First-principles data

- Mg-Sc-Cd compound MgSc2Cd (space group Fm-3m, #225): r²SCAN cell volume (16 atoms) 357.5 Å³